We ran DFT-r2SCAN on triclinic lanthanum cobaltite [P-1] and found that its μ_0M_s is 0.41 T. In the lab, LaCoO3 (perovskite, pseudocubic) shows a saturation moment per atom of 0.7 μB (10 K, per Co, at 25 kOe in plane; epitaxial film, tensile-strained on SrTiO3/Si(100), SQUID magnetometry).
We ran r2SCAN+U on CoO [P63/mmc] and found that its μ_0M_s is 0.00 T.
We ran DFT-PBE on monoclinic Mn2Hf2Ta3O13 [C2/m] and found that its μ_0M_s is 0.00 T.
When VOBr [Pmmn] is calculated with DFT-PBE, the μ_0M_s is 0.38 T, the absolute value of the spin polarization at EF is 100 % and the FM stabilisation energy against the most favourable competing order is 0.0 meV per magnetic atom.
When orthorhombic LaMnN2 [Pmmn] is calculated with DFT-r2SCAN, the μ_0M_s is 0.00 T and the FM stabilisation energy against the most favourable competing order is -193 meV per magnetic atom.